Calculated properties

Tl2PtS2 [Pbam] was studied in r2SCAN+rVV10, where its bulk modulus B_0 equals 51 GPa.
Within DFT (PBEsol), LaIn3 [Pm-3m, cubic] (ε_[110] = +4.5%, uniaxial) is found to have an electrical resistivity at 300 K of 17.2 uOhm cm. In experiments on unstrained LaIn3 (AuCu3 type, Pm-3m), the resistivity is 15.7 μΩ cm (single crystal, 300 K, four-probe dc).
Within PET-OMat-S (machine-learned potential), K2CdCl4 [I4/mmm] is found to have a V/N of 31.4 A^3/atom.
Within r2SCAN+rVV10, Rb5Fe2O3Br5 [R-3m, rhombohedral] is found to have a ρ of 3.61 g cm⁻³, an energy above the convex hull of competing phases of 131 meV per atom and a cohesive energy (E_coh) of 3.77 eV/atom.